Calculated properties

- Ca4ZrN4 (#2): HSE06 calculated energy band gap 2.17 eV